monoclinic RhSi₃P₃ [#4], CB electrons / HSE06 + spin-orbit coupling / Seebeck coefficient S at T = 600 K and doping concentration 1e+18 cm⁻³: -662 μV K⁻¹ / Seebeck coefficient S at T = 600 K and doping concentration 1e+19 cm⁻³: -464 μV K⁻¹ / Seebeck coefficient S at T = 600 K and doping concentration 1e+20 cm⁻³: -271 μV K⁻¹ / Seebeck coefficient S at T = 600 K and doping concentration 1e+21 cm⁻³: -102 μV K⁻¹
cubic Sr₂AuSb [#225], holes / HSE06 + spin-orbit coupling / Seebeck coefficient S at T = 600 K and doping concentration 1e+18 cm⁻³: 553 μV K⁻¹ / Seebeck coefficient S at T = 600 K and doping concentration 1e+19 cm⁻³: 363 μV K⁻¹ / Seebeck coefficient S at T = 600 K and doping concentration 1e+20 cm⁻³: 186 μV K⁻¹ / Seebeck coefficient S at T = 600 K and doping concentration 1e+21 cm⁻³: 80 μV K⁻¹
tetragonal AgGaSnTe₄ [#82], CB electrons / r2SCAN + spin-orbit coupling (remark: The undoped crystal's own electrons and holes change the coefficient by 10 μV/K or more up to 10¹⁹ per cm³ at 900 K, and the second set's often at heavier doping and lower temperature too. Those values hang on the gap, and on giving electrons and holes the same relaxation time. r2SCAN usually makes a gap too narrow. HSE06 gives these bands a gap of 0.96 eV) / Seebeck coefficient S at T = 600 K and doping concentration 1e+18 cm⁻³: -486 μV K⁻¹ / Seebeck coefficient S at T = 600 K and doping concentration 1e+19 cm⁻³: -300 μV K⁻¹ / Seebeck coefficient S at T = 600 K and doping concentration 1e+20 cm⁻³: -148 μV K⁻¹ / Seebeck coefficient S at T = 600 K and doping concentration 1e+21 cm⁻³: -77 μV K⁻¹
monoclinic ordered CuGaSe₁.₅S₀.₅ [#5], CB electrons / r2SCAN + spin-orbit coupling (remark: The undoped crystal's own electrons and holes change the coefficient by 10 μV/K or more up to 10¹⁸ per cm³ at 900 K, and the second set's often at heavier doping and lower temperature too. Those values hang on the gap, and on giving electrons and holes the same relaxation time. r2SCAN usually makes a gap too narrow. HSE06 gives these bands a gap of 1.51 eV) / Seebeck coefficient S at T = 600 K and doping concentration 1e+18 cm⁻³: -307 μV K⁻¹ / Seebeck coefficient S at T = 600 K and doping concentration 1e+19 cm⁻³: -136 μV K⁻¹ / Seebeck coefficient S at T = 600 K and doping concentration 1e+20 cm⁻³: -46 μV K⁻¹
Ba5In4Te4S7 [Imm2], electrons / r2SCAN + spin-orbit coupling / Seebeck coefficient S at T = 600 K and doping concentration 1e+18 cm⁻³: -434 μV K⁻¹ / Seebeck coefficient S at T = 600 K and doping concentration 1e+19 cm⁻³: -245 μV K⁻¹ / Seebeck coefficient S at T = 600 K and doping concentration 1e+20 cm⁻³: -115 μV K⁻¹
hexagonal Sr₄Mg₃F₁₄ [#189], CB electrons / HSE06 + spin-orbit coupling / Seebeck coefficient S at T = 600 K and doping concentration 1e+18 cm⁻³: -502 μV K⁻¹ / Seebeck coefficient S at T = 600 K and doping concentration 1e+19 cm⁻³: -306 μV K⁻¹ / Seebeck coefficient S at T = 600 K and doping concentration 1e+20 cm⁻³: -129 μV K⁻¹
tetragonal ordered ZnSn₀.₅Si₀.₅N₂ [#82], holes / HSE06 + spin-orbit coupling / Seebeck coefficient S at T = 600 K and doping concentration 1e+18 cm⁻³: 810 μV K⁻¹ / Seebeck coefficient S at T = 600 K and doping concentration 1e+19 cm⁻³: 612 μV K⁻¹ / Seebeck coefficient S at T = 600 K and doping concentration 1e+20 cm⁻³: 415 μV K⁻¹ / Seebeck coefficient S at T = 600 K and doping concentration 1e+21 cm⁻³: 228 μV K⁻¹
trigonal K₁.₅Na₀.₅SeO₄, holes / r2SCAN + spin-orbit coupling (remark: The holes are so heavy that they may hop rather than move in bands, which the calculation assumes) / Seebeck coefficient S at T = 600 K and doping concentration 1e+18 cm⁻³: 875 μV K⁻¹ / Seebeck coefficient S at T = 600 K and doping concentration 1e+19 cm⁻³: 677 μV K⁻¹ / Seebeck coefficient S at T = 600 K and doping concentration 1e+20 cm⁻³: 479 μV K⁻¹ / Seebeck coefficient S at T = 600 K and doping concentration 1e+21 cm⁻³: 280 μV K⁻¹
monoclinic KLiPO₃F·H₂O [#14], CB electrons / r2SCAN + spin-orbit coupling / Seebeck coefficient S at T = 600 K and doping concentration 1e+18 cm⁻³: -506 μV K⁻¹ / Seebeck coefficient S at T = 600 K and doping concentration 1e+19 cm⁻³: -310 μV K⁻¹ / Seebeck coefficient S at T = 600 K and doping concentration 1e+20 cm⁻³: -134 μV K⁻¹
tetragonal BiCuOSe [#129], CB electrons / r2SCAN + spin-orbit coupling (remark: The undoped crystal's own electrons and holes change the coefficient by 10 μV/K or more up to 10¹⁸ per cm³ at 300 K, up to 10¹⁹ at 600 K and up to 10²⁰ at 900 K, and the second set's often at heavier doping and lower temperature too. Those values hang on the gap, and on giving electrons and holes the same relaxation time. r2SCAN usually makes a gap too narrow. HSE06 gives these bands a gap of 0.72 eV) / Seebeck coefficient S at T = 600 K and doping concentration 1e+18 cm⁻³: -125 μV K⁻¹ / Seebeck coefficient S at T = 600 K and doping concentration 1e+19 cm⁻³: -174 μV K⁻¹ / Seebeck coefficient S at T = 600 K and doping concentration 1e+20 cm⁻³: -121 μV K⁻¹
CdSnSbAs [Cc], holes / r2SCAN + spin-orbit coupling (remark: The undoped crystal's own electrons and holes change the coefficient by 10 μV/K or more up to 10¹⁹ per cm³ at 300 K, up to 10¹⁹ at 600 K and up to 10²⁰ at 900 K, and the second set's often at heavier doping and lower temperature too. Those values, of which some even have their sign reversed, hang on the gap, and on giving electrons and holes the same relaxation time. r2SCAN usually makes a gap too narrow. HSE06 gives these bands a gap of 0.09 eV) / Seebeck coefficient S at T = 600 K and doping concentration 1e+18 cm⁻³: -40 μV K⁻¹ / Seebeck coefficient S at T = 600 K and doping concentration 1e+19 cm⁻³: 139 μV K⁻¹ / Seebeck coefficient S at T = 600 K and doping concentration 1e+20 cm⁻³: 153 μV K⁻¹ / Seebeck coefficient S at T = 600 K and doping concentration 1e+21 cm⁻³: 65 μV K⁻¹
huntite (CaMg₃(CO₃)₄), holes / HSE06 + spin-orbit coupling (remark: The holes are so heavy that they may hop rather than move in bands, which the calculation assumes) / Seebeck coefficient S at T = 600 K and doping concentration 1e+18 cm⁻³: 800 μV K⁻¹ / Seebeck coefficient S at T = 600 K and doping concentration 1e+19 cm⁻³: 603 μV K⁻¹ / Seebeck coefficient S at T = 600 K and doping concentration 1e+20 cm⁻³: 404 μV K⁻¹ / Seebeck coefficient S at T = 600 K and doping concentration 1e+21 cm⁻³: 200 μV K⁻¹
SrWON2 [P1], holes / HSE06 + spin-orbit coupling / Seebeck coefficient S at T = 600 K and doping concentration 1e+18 cm⁻³: 670 μV K⁻¹ / Seebeck coefficient S at T = 600 K and doping concentration 1e+19 cm⁻³: 472 μV K⁻¹ / Seebeck coefficient S at T = 600 K and doping concentration 1e+20 cm⁻³: 276 μV K⁻¹ / Seebeck coefficient S at T = 600 K and doping concentration 1e+21 cm⁻³: 95 μV K⁻¹
NaPd3Si2 [Imm2], holes / HSE06 + spin-orbit coupling / Seebeck coefficient S at T = 600 K and doping concentration 1e+18 cm⁻³: -13 μV K⁻¹ / Seebeck coefficient S at T = 600 K and doping concentration 1e+19 cm⁻³: -13 μV K⁻¹ / Seebeck coefficient S at T = 600 K and doping concentration 1e+20 cm⁻³: -14 μV K⁻¹ / Seebeck coefficient S at T = 600 K and doping concentration 1e+21 cm⁻³: -12 μV K⁻¹
rhombohedral ordered Ba₀.₅Sr₀.₅S [#166], holes / HSE06 + spin-orbit coupling / Seebeck coefficient S at T = 600 K and doping concentration 1e+18 cm⁻³: 684 μV K⁻¹ / Seebeck coefficient S at T = 600 K and doping concentration 1e+19 cm⁻³: 487 μV K⁻¹ / Seebeck coefficient S at T = 600 K and doping concentration 1e+20 cm⁻³: 296 μV K⁻¹ / Seebeck coefficient S at T = 600 K and doping concentration 1e+21 cm⁻³: 149 μV K⁻¹
trigonal Mg₂SiO₄ [#164], holes / r2SCAN + spin-orbit coupling / Seebeck coefficient S at T = 600 K and doping concentration 1e+18 cm⁻³: 763 μV K⁻¹ / Seebeck coefficient S at T = 600 K and doping concentration 1e+19 cm⁻³: 564 μV K⁻¹ / Seebeck coefficient S at T = 600 K and doping concentration 1e+20 cm⁻³: 367 μV K⁻¹ / Seebeck coefficient S at T = 600 K and doping concentration 1e+21 cm⁻³: 179 μV K⁻¹
CoPSe [Pbca], electrons / HSE06 + spin-orbit coupling / Seebeck coefficient S at T = 600 K and doping concentration 1e+18 cm⁻³: -645 μV K⁻¹ / Seebeck coefficient S at T = 600 K and doping concentration 1e+19 cm⁻³: -448 μV K⁻¹ / Seebeck coefficient S at T = 600 K and doping concentration 1e+20 cm⁻³: -261 μV K⁻¹ / Seebeck coefficient S at T = 600 K and doping concentration 1e+21 cm⁻³: -151 μV K⁻¹
rhombohedral KZn₄Sb₃O₁₂ [#146], CB electrons / HSE06 + spin-orbit coupling / Seebeck coefficient S at T = 600 K and doping concentration 1e+18 cm⁻³: -429 μV K⁻¹ / Seebeck coefficient S at T = 600 K and doping concentration 1e+19 cm⁻³: -236 μV K⁻¹ / Seebeck coefficient S at T = 600 K and doping concentration 1e+20 cm⁻³: -83 μV K⁻¹
orthorhombic Sr₂ZnS₃ [#62], CB electrons / HSE06 + spin-orbit coupling / Seebeck coefficient S at T = 600 K and doping concentration 1e+18 cm⁻³: -500 μV K⁻¹ / Seebeck coefficient S at T = 600 K and doping concentration 1e+19 cm⁻³: -305 μV K⁻¹ / Seebeck coefficient S at T = 600 K and doping concentration 1e+20 cm⁻³: -133 μV K⁻¹
LiBaBS3 [P21/c], electrons / r2SCAN + spin-orbit coupling / Seebeck coefficient S at T = 600 K and doping concentration 1e+18 cm⁻³: -556 μV K⁻¹ / Seebeck coefficient S at T = 600 K and doping concentration 1e+19 cm⁻³: -359 μV K⁻¹ / Seebeck coefficient S at T = 600 K and doping concentration 1e+20 cm⁻³: -174 μV K⁻¹ / Seebeck coefficient S at T = 600 K and doping concentration 1e+21 cm⁻³: -63 μV K⁻¹
orthorhombic HfP₂ [#62], holes / r2SCAN + spin-orbit coupling (remark: The undoped crystal's own electrons and holes change the coefficient by 10 μV/K or more up to 10²¹ per cm³ at 300 K, up to 10²¹ at 600 K and up to 10²¹ at 900 K, and the second set's often at heavier doping and lower temperature too. Those values, of which some even have their sign reversed, hang on the overlap, and on giving electrons and holes the same relaxation time. r2SCAN can close a real gap. HSE06 gives these bands no gap) / Seebeck coefficient S at T = 600 K and doping concentration 1e+18 cm⁻³: -3 μV K⁻¹ / Seebeck coefficient S at T = 600 K and doping concentration 1e+19 cm⁻³: -3 μV K⁻¹ / Seebeck coefficient S at T = 600 K and doping concentration 1e+20 cm⁻³: -2 μV K⁻¹ / Seebeck coefficient S at T = 600 K and doping concentration 1e+21 cm⁻³: 5 μV K⁻¹
orthorhombic Ca₂PO₃N [#62], CB electrons / r2SCAN + spin-orbit coupling / Seebeck coefficient S at T = 600 K and doping concentration 1e+18 cm⁻³: -541 μV K⁻¹ / Seebeck coefficient S at T = 600 K and doping concentration 1e+19 cm⁻³: -346 μV K⁻¹ / Seebeck coefficient S at T = 600 K and doping concentration 1e+20 cm⁻³: -177 μV K⁻¹ / Seebeck coefficient S at T = 600 K and doping concentration 1e+21 cm⁻³: -102 μV K⁻¹
Ba3Ca2Si2N6 [C2/c], electrons / HSE06 + spin-orbit coupling / Seebeck coefficient S at T = 600 K and doping concentration 1e+18 cm⁻³: -509 μV K⁻¹ / Seebeck coefficient S at T = 600 K and doping concentration 1e+19 cm⁻³: -313 μV K⁻¹ / Seebeck coefficient S at T = 600 K and doping concentration 1e+20 cm⁻³: -136 μV K⁻¹
Cu2SiSeS2 [Imm2], electrons / r2SCAN + spin-orbit coupling (remark: The undoped crystal's own electrons and holes change the coefficient by 10 μV/K or more up to 10¹⁸ per cm³ at 600 K and up to 10¹⁹ at 900 K, and the second set's often at heavier doping and lower temperature too. Those values hang on the gap, and on giving electrons and holes the same relaxation time. r2SCAN usually makes a gap too narrow. HSE06 gives these bands a gap of 1.26 eV) / Seebeck coefficient S at T = 600 K and doping concentration 1e+18 cm⁻³: -393 μV K⁻¹ / Seebeck coefficient S at T = 600 K and doping concentration 1e+19 cm⁻³: -385 μV K⁻¹ / Seebeck coefficient S at T = 600 K and doping concentration 1e+20 cm⁻³: -203 μV K⁻¹ / Seebeck coefficient S at T = 600 K and doping concentration 1e+21 cm⁻³: -61 μV K⁻¹
orthorhombic WO₃ [#57], holes / r2SCAN + spin-orbit coupling / Seebeck coefficient S at T = 600 K and doping concentration 1e+18 cm⁻³: 783 μV K⁻¹ / Seebeck coefficient S at T = 600 K and doping concentration 1e+19 cm⁻³: 585 μV K⁻¹ / Seebeck coefficient S at T = 600 K and doping concentration 1e+20 cm⁻³: 387 μV K⁻¹ / Seebeck coefficient S at T = 600 K and doping concentration 1e+21 cm⁻³: 193 μV K⁻¹
Cu2InGaS4 [I-42m], electrons / r2SCAN + spin-orbit coupling (remark: The undoped crystal's own electrons and holes change the coefficient by 10 μV/K or more up to 10¹⁸ per cm³ at 900 K, and the second set's often at heavier doping and lower temperature too. Those values hang on the gap, and on giving electrons and holes the same relaxation time. r2SCAN usually makes a gap too narrow. HSE06 gives these bands a gap of 1.42 eV) / Seebeck coefficient S at T = 600 K and doping concentration 1e+18 cm⁻³: -337 μV K⁻¹ / Seebeck coefficient S at T = 600 K and doping concentration 1e+19 cm⁻³: -162 μV K⁻¹ / Seebeck coefficient S at T = 600 K and doping concentration 1e+20 cm⁻³: -61 μV K⁻¹
hexagonal CaCuAs [#194], holes / r2SCAN + spin-orbit coupling (remark: The undoped crystal's own electrons and holes change the coefficient by 10 μV/K or more up to 10¹⁹ per cm³ at 300 K, up to 10¹⁹ at 600 K and up to 10²⁰ at 900 K, and the second set's often at heavier doping and lower temperature too. Those values hang on the gap, and on giving electrons and holes the same relaxation time. r2SCAN usually makes a gap too narrow. HSE06 gives these bands a gap of 0.48 eV) / Seebeck coefficient S at T = 600 K and doping concentration 1e+18 cm⁻³: 60 μV K⁻¹ / Seebeck coefficient S at T = 600 K and doping concentration 1e+19 cm⁻³: 87 μV K⁻¹ / Seebeck coefficient S at T = 600 K and doping concentration 1e+20 cm⁻³: 104 μV K⁻¹
Ruddlesden-Popper Sr₂HfO₄ [#139], holes / r2SCAN + spin-orbit coupling / Seebeck coefficient S at T = 600 K and doping concentration 1e+18 cm⁻³: 781 μV K⁻¹ / Seebeck coefficient S at T = 600 K and doping concentration 1e+19 cm⁻³: 583 μV K⁻¹ / Seebeck coefficient S at T = 600 K and doping concentration 1e+20 cm⁻³: 386 μV K⁻¹ / Seebeck coefficient S at T = 600 K and doping concentration 1e+21 cm⁻³: 199 μV K⁻¹
orthorhombic LiBa₂Si₃ [#70], holes / r2SCAN + spin-orbit coupling (remark: The undoped crystal's own electrons and holes change the coefficient by 10 μV/K or more up to 10¹⁹ per cm³ at 300 K, up to 10²⁰ at 600 K and up to 10²¹ at 900 K, and the second set's often at heavier doping and lower temperature too. Those values, of which some even have their sign reversed, hang on the gap, and on giving electrons and holes the same relaxation time. r2SCAN usually makes a gap too narrow. HSE06 gives these bands a gap of 0.34 eV) / Seebeck coefficient S at T = 600 K and doping concentration 1e+18 cm⁻³: -104 μV K⁻¹ / Seebeck coefficient S at T = 600 K and doping concentration 1e+19 cm⁻³: -61 μV K⁻¹ / Seebeck coefficient S at T = 600 K and doping concentration 1e+20 cm⁻³: 188 μV K⁻¹ / Seebeck coefficient S at T = 600 K and doping concentration 1e+21 cm⁻³: 90 μV K⁻¹
cubic Bi₂(CO₃)₃ [#199], CB electrons / r2SCAN + spin-orbit coupling / Seebeck coefficient S at T = 600 K and doping concentration 1e+18 cm⁻³: -717 μV K⁻¹ / Seebeck coefficient S at T = 600 K and doping concentration 1e+19 cm⁻³: -518 μV K⁻¹ / Seebeck coefficient S at T = 600 K and doping concentration 1e+20 cm⁻³: -321 μV K⁻¹ / Seebeck coefficient S at T = 600 K and doping concentration 1e+21 cm⁻³: -132 μV K⁻¹
orthorhombic ScVO₄ [#63], holes / r2SCAN + spin-orbit coupling / Seebeck coefficient S at T = 600 K and doping concentration 1e+18 cm⁻³: 784 μV K⁻¹ / Seebeck coefficient S at T = 600 K and doping concentration 1e+19 cm⁻³: 586 μV K⁻¹ / Seebeck coefficient S at T = 600 K and doping concentration 1e+20 cm⁻³: 387 μV K⁻¹ / Seebeck coefficient S at T = 600 K and doping concentration 1e+21 cm⁻³: 189 μV K⁻¹
monoclinic Ag₂HgGeTeSe₃ [#8], holes / r2SCAN + spin-orbit coupling (remark: The undoped crystal's own electrons and holes change the coefficient by 10 μV/K or more up to 10¹⁹ per cm³ at 300 K, up to 10²⁰ at 600 K and up to 10²⁰ at 900 K, and the second set's often at heavier doping and lower temperature too. Those values, of which some even have their sign reversed, hang on the gap, and on giving electrons and holes the same relaxation time. r2SCAN usually makes a gap too narrow. HSE06 gives these bands a gap of 0.35 eV) / Seebeck coefficient S at T = 600 K and doping concentration 1e+18 cm⁻³: -29 μV K⁻¹ / Seebeck coefficient S at T = 600 K and doping concentration 1e+19 cm⁻³: 47 μV K⁻¹ / Seebeck coefficient S at T = 600 K and doping concentration 1e+20 cm⁻³: 206 μV K⁻¹ / Seebeck coefficient S at T = 600 K and doping concentration 1e+21 cm⁻³: 92 μV K⁻¹